{"formula": "NiSi2", "sg": "Fm-3m", "case": "+1.5% shear strain between [001] and [110]", "xc": "PBEsol", "remark": "without LO-TO splitting", "highest phonon wavenumber at q = 0 (without LO–TO splitting) [cm-1]": 336}